DFT results

DFT-r2SCAN gives ScFe3C (Pm-3m) a C_abs/V of a small sphere in water (400–700 nm) of 13 μm²/μm³ and a C_abs/V of a small sphere in water (700–1350 nm) of 6.9 μm²/μm³. DFT-r2SCAN gives the Sc-Ru-Ir compound Sc6RuIr5 (Cmmm, #65) a C_abs/V of a small sphere in water (400–700 nm) of 21 μm²/μm³ and a C_abs/V of a small sphere in water (700–1350 nm) of 3.7 μm²/μm³. DFT-r2SCAN gives protactinium cobalt phosphide (PaCoP) (P-3m1, #164) a C_abs/V of a small sphere in water (400–700 nm) of 13 μm²/μm³ and a C_abs/V of a small sphere in water (700–1350 nm) of 4.1 μm²/μm³. DFT-r2SCAN predicts that Pt3BBi (C2/m, #12) has a C_abs/V of a small sphere in water (400–700 nm) of 14 μm²/μm³ and a C_abs/V of a small sphere in water (700–1350 nm) of 4.4 μm²/μm³. DFT-r2SCAN predicts that the Ca-Mg compound CaMg (Pm-3m, #221) has a C_abs/V of a small sphere in water (400–700 nm) of 34 μm²/μm³ and a C_abs/V of a small sphere in water (700–1350 nm) of 7.5 μm²/μm³. DFT-r2SCAN predicts that the Au-Zn compound Au3Zn2 (Fdd2, #43) has a C_abs/V of a small sphere in water (400–700 nm) of 14 μm²/μm³ and a C_abs/V of a small sphere in water (700–1350 nm) of 3.5 μm²/μm³. DFT-r2SCAN predicts that the Ca-Pd compound CaPd3 (Pm-3m, #221) has a C_abs/V of a small sphere in water (400–700 nm) of 18 μm²/μm³ and a C_abs/V of a small sphere in water (700–1350 nm) of 5.2 μm²/μm³. DFT-r2SCAN gives BaPdSn2 (Cmcm) a C_abs/V of a small sphere in water (400–700 nm) of 23 μm²/μm³ and a C_abs/V of a small sphere in water (700–1350 nm) of 8.9 μm²/μm³. DFT-r2SCAN predicts that Ca4ScAg5 (P4/mmm) has a C_abs/V of a small sphere in water (400–700 nm) of 45 μm²/μm³ and a C_abs/V of a small sphere in water (700–1350 nm) of 7.4 μm²/μm³. DFT-r2SCAN gives the Pt-Zn-Ga compound Pt4Zn5Ga2 (P2/m, #10) a C_abs/V of a small sphere in water (400–700 nm) of 22 μm²/μm³ and a C_abs/V of a small sphere in water (700–1350 nm) of 6.1 μm²/μm³. DFT-r2SCAN gives the Ta-Nb-W compound Ta4Nb3W2 (C2/m, #12) a C_abs/V of a small sphere in water (400–700 nm) of 13 μm²/μm³ and a C_abs/V of a small sphere in water (700–1350 nm) of 5.4 μm²/μm³. DFT-r2SCAN gives zirconium titanium germanide (ZrTi2Ge) (Cmcm, #63) a C_abs/V of a small sphere in water (400–700 nm) of 14 μm²/μm³ and a C_abs/V of a small sphere in water (700–1350 nm) of 4.6 μm²/μm³.